elpasolite K₂NaAlF₆, electrons
functional: HSE06 + spin-orbit coupling
Seebeck coefficient at 300 K (doping 1e+18 per cm³): -413 μV/K
Seebeck coefficient at 300 K (doping 1e+19 per cm³): -221 μV/K
Seebeck coefficient at 300 K (doping 1e+20 per cm³): -72 μV/K

orthorhombic CaMgO₂ in Pnma, holes
functional: HSE06 + spin-orbit coupling
Seebeck coefficient at 300 K (doping 1e+18 per cm³): 672 μV/K
Seebeck coefficient at 300 K (doping 1e+19 per cm³): 474 μV/K
Seebeck coefficient at 300 K (doping 1e+20 per cm³): 280 μV/K
Seebeck coefficient at 300 K (doping 1e+21 per cm³): 111 μV/K

antiperovskite Sc₃AlC, electrons
functional: r²SCAN + spin-orbit coupling
remark: The undoped crystal's own electrons and holes change the coefficient by 10 μV/K or more up to 10²⁰ per cm³ at 300 K, up to 10²¹ at 600 K and up to 10²¹ at 900 K, and the second set's often at heavier doping and lower temperature too. Those values hang on the overlap, and on giving electrons and holes the same relaxation time. r2SCAN can close a real gap. HSE06 gives these bands no gap
Seebeck coefficient at 300 K (doping 1e+18 per cm³): -33 μV/K
Seebeck coefficient at 300 K (doping 1e+19 per cm³): -34 μV/K
Seebeck coefficient at 300 K (doping 1e+20 per cm³): -41 μV/K
Seebeck coefficient at 300 K (doping 1e+21 per cm³): -34 μV/K

orthorhombic MgB₄ in Pnma, holes
functional: HSE06 + spin-orbit coupling
Seebeck coefficient at 300 K (doping 1e+18 per cm³): 359 μV/K
Seebeck coefficient at 300 K (doping 1e+19 per cm³): 172 μV/K
Seebeck coefficient at 300 K (doping 1e+20 per cm³): 48 μV/K

Dion–Jacobson RbCa₂Nb₃O₁₀, holes
functional: HSE06 + spin-orbit coupling
Seebeck coefficient at 300 K (doping 1e+18 per cm³): 746 μV/K
Seebeck coefficient at 300 K (doping 1e+19 per cm³): 547 μV/K
Seebeck coefficient at 300 K (doping 1e+20 per cm³): 349 μV/K
Seebeck coefficient at 300 K (doping 1e+21 per cm³): 150 μV/K

orthorhombic SrY₂S₄ in Cmcm, holes
functional: r²SCAN + spin-orbit coupling
Seebeck coefficient at 300 K (doping 1e+18 per cm³): 534 μV/K
Seebeck coefficient at 300 K (doping 1e+19 per cm³): 338 μV/K
Seebeck coefficient at 300 K (doping 1e+20 per cm³): 162 μV/K

NaTa3N5 in Cmcm, holes
functional: HSE06 + spin-orbit coupling
Seebeck coefficient at 300 K (doping 1e+20 per cm³): 4 μV/K
Seebeck coefficient at 300 K (doping 1e+21 per cm³): 0 μV/K

cuprite-type Ag₂O, electrons
functional: r²SCAN + spin-orbit coupling
remark: The undoped crystal's own electrons and holes change the coefficient by 10 μV/K or more up to 10¹⁹ per cm³ at 300 K, up to 10¹⁹ at 600 K and up to 10²⁰ at 900 K, and the second set's often at heavier doping and lower temperature too. Those values hang on the gap, and on giving electrons and holes the same relaxation time. r2SCAN usually makes a gap too narrow. HSE06 gives these bands a gap of 0.99 eV
Seebeck coefficient at 300 K (doping 1e+18 per cm³): -146 μV/K
Seebeck coefficient at 300 K (doping 1e+19 per cm³): -210 μV/K
Seebeck coefficient at 300 K (doping 1e+20 per cm³): -72 μV/K

triclinic AsTeS₂ in P1, electrons
functional: r²SCAN + spin-orbit coupling
remark: The undoped crystal's own electrons and holes change the coefficient by 10 μV/K or more up to 10¹⁸ per cm³ at 900 K, and the second set's often at heavier doping and lower temperature too. Those values hang on the gap, and on giving electrons and holes the same relaxation time. r2SCAN usually makes a gap too narrow. HSE06 gives these bands a gap of 1.45 eV
Seebeck coefficient at 300 K (doping 1e+18 per cm³): -487 μV/K
Seebeck coefficient at 300 K (doping 1e+19 per cm³): -292 μV/K
Seebeck coefficient at 300 K (doping 1e+20 per cm³): -122 μV/K
Seebeck coefficient at 300 K (doping 1e+21 per cm³): -26 μV/K

Ga2Te5 in Cc, holes
functional: r²SCAN + spin-orbit coupling
remark: The undoped crystal's own electrons and holes change the coefficient by 10 μV/K or more up to 10¹⁹ per cm³ at 900 K, and the second set's often at heavier doping and lower temperature too. Those values hang on the gap, and on giving electrons and holes the same relaxation time. r2SCAN usually makes a gap too narrow. HSE06 gives these bands a gap of 1.11 eV
Seebeck coefficient at 300 K (doping 1e+18 per cm³): 546 μV/K
Seebeck coefficient at 300 K (doping 1e+19 per cm³): 361 μV/K
Seebeck coefficient at 300 K (doping 1e+20 per cm³): 212 μV/K
Seebeck coefficient at 300 K (doping 1e+21 per cm³): 57 μV/K

Ba2ZnB6O12 in P-1, electrons
functional: HSE06 + spin-orbit coupling
Seebeck coefficient at 300 K (doping 1e+18 per cm³): -432 μV/K
Seebeck coefficient at 300 K (doping 1e+19 per cm³): -240 μV/K
Seebeck coefficient at 300 K (doping 1e+20 per cm³): -84 μV/K
Seebeck coefficient at 300 K (doping 1e+21 per cm³): -14 μV/K

monoclinic Ba₂Cu₂ThS₅ in C2/m, holes
functional: r²SCAN + spin-orbit coupling
remark: The undoped crystal's own electrons and holes change the coefficient by 10 μV/K or more up to 10¹⁸ per cm³ at 900 K, and the second set's often at heavier doping and lower temperature too. Those values hang on the gap, and on giving electrons and holes the same relaxation time. r2SCAN usually makes a gap too narrow
Seebeck coefficient at 300 K (doping 1e+18 per cm³): 569 μV/K
Seebeck coefficient at 300 K (doping 1e+19 per cm³): 374 μV/K
Seebeck coefficient at 300 K (doping 1e+20 per cm³): 197 μV/K
Seebeck coefficient at 300 K (doping 1e+21 per cm³): 81 μV/K

tetragonal Be(H₂PO₂)₂ in P4₁2₁2, holes
functional: r²SCAN + spin-orbit coupling
Seebeck coefficient at 300 K (doping 1e+18 per cm³): 694 μV/K
Seebeck coefficient at 300 K (doping 1e+19 per cm³): 496 μV/K
Seebeck coefficient at 300 K (doping 1e+20 per cm³): 298 μV/K
Seebeck coefficient at 300 K (doping 1e+21 per cm³): 116 μV/K

trigonal ordered Ga₀.₅Al₀.₅N in P3m1, holes
functional: HSE06 + spin-orbit coupling
Seebeck coefficient at 300 K (doping 1e+18 per cm³): 617 μV/K
Seebeck coefficient at 300 K (doping 1e+19 per cm³): 419 μV/K
Seebeck coefficient at 300 K (doping 1e+20 per cm³): 228 μV/K
Seebeck coefficient at 300 K (doping 1e+21 per cm³): 88 μV/K

triclinic Bi₃SbO₇ in P-1, electrons
functional: HSE06 + spin-orbit coupling
Seebeck coefficient at 300 K (doping 1e+18 per cm³): -548 μV/K
Seebeck coefficient at 300 K (doping 1e+19 per cm³): -351 μV/K
Seebeck coefficient at 300 K (doping 1e+20 per cm³): -168 μV/K
Seebeck coefficient at 300 K (doping 1e+21 per cm³): -46 μV/K

trigonal Ba₃In₂WO₉ in P-3m1, electrons
functional: r²SCAN + spin-orbit coupling
Seebeck coefficient at 300 K (doping 1e+18 per cm³): -767 μV/K
Seebeck coefficient at 300 K (doping 1e+19 per cm³): -568 μV/K
Seebeck coefficient at 300 K (doping 1e+20 per cm³): -370 μV/K
Seebeck coefficient at 300 K (doping 1e+21 per cm³): -171 μV/K

monoclinic La₂Ta₂O₇F₂ in C2/m, holes
functional: r²SCAN + spin-orbit coupling
Seebeck coefficient at 300 K (doping 1e+18 per cm³): 690 μV/K
Seebeck coefficient at 300 K (doping 1e+19 per cm³): 492 μV/K
Seebeck coefficient at 300 K (doping 1e+20 per cm³): 293 μV/K
Seebeck coefficient at 300 K (doping 1e+21 per cm³): 95 μV/K

orthorhombic PdAg₂S in Cmcm, electrons
functional: r²SCAN + spin-orbit coupling
remark: The undoped crystal's own electrons and holes change the coefficient by 10 μV/K or more up to 10²¹ per cm³ at 300 K, up to 10²¹ at 600 K and up to 10²¹ at 900 K, and the second set's often at heavier doping and lower temperature too. Those values hang on the overlap, and on giving electrons and holes the same relaxation time. r2SCAN can close a real gap. HSE06 gives these bands no gap
Seebeck coefficient at 300 K (doping 1e+18 per cm³): -1 μV/K
Seebeck coefficient at 300 K (doping 1e+19 per cm³): -1 μV/K
Seebeck coefficient at 300 K (doping 1e+20 per cm³): -1 μV/K
Seebeck coefficient at 300 K (doping 1e+21 per cm³): -3 μV/K

santite (KB₅O₆(OH)₄·2H₂O), electrons
functional: r²SCAN + spin-orbit coupling
Seebeck coefficient at 300 K (doping 1e+18 per cm³): -427 μV/K
Seebeck coefficient at 300 K (doping 1e+19 per cm³): -234 μV/K
Seebeck coefficient at 300 K (doping 1e+20 per cm³): -79 μV/K

monoclinic C₇H₇MgNO₆ in C2/c, holes
functional: r²SCAN + spin-orbit coupling
remark: The holes are so heavy that they may hop rather than move in bands, which the calculation assumes
Seebeck coefficient at 300 K (doping 1e+18 per cm³): 717 μV/K
Seebeck coefficient at 300 K (doping 1e+19 per cm³): 518 μV/K
Seebeck coefficient at 300 K (doping 1e+20 per cm³): 322 μV/K
Seebeck coefficient at 300 K (doping 1e+21 per cm³): 136 μV/K

cubic Cs₂NaHoCl₆ in Fm-3m, holes
functional: HSE06 hybrid DFT
Seebeck coefficient at 300 K (doping 1e+18 per cm³): 743 μV/K
Seebeck coefficient at 300 K (doping 1e+19 per cm³): 545 μV/K
Seebeck coefficient at 300 K (doping 1e+20 per cm³): 347 μV/K
Seebeck coefficient at 300 K (doping 1e+21 per cm³): 152 μV/K

antifluorite Li₂Te, holes
functional: HSE06 + spin-orbit coupling
Seebeck coefficient at 300 K (doping 1e+18 per cm³): 509 μV/K
Seebeck coefficient at 300 K (doping 1e+19 per cm³): 313 μV/K
Seebeck coefficient at 300 K (doping 1e+20 per cm³): 137 μV/K
Seebeck coefficient at 300 K (doping 1e+21 per cm³): 41 μV/K

monoclinic Hf₃Pd₄As₄ in Pm, holes
functional: HSE06 + spin-orbit coupling
Seebeck coefficient at 300 K (doping 1e+18 per cm³): -13 μV/K
Seebeck coefficient at 300 K (doping 1e+19 per cm³): -12 μV/K
Seebeck coefficient at 300 K (doping 1e+20 per cm³): -7 μV/K
Seebeck coefficient at 300 K (doping 1e+21 per cm³): 20 μV/K

monoclinic Sn₂Nb₂O₇ in C2/m, electrons
functional: HSE06 + spin-orbit coupling
Seebeck coefficient at 300 K (doping 1e+18 per cm³): -595 μV/K
Seebeck coefficient at 300 K (doping 1e+19 per cm³): -398 μV/K
Seebeck coefficient at 300 K (doping 1e+20 per cm³): -214 μV/K
Seebeck coefficient at 300 K (doping 1e+21 per cm³): -93 μV/K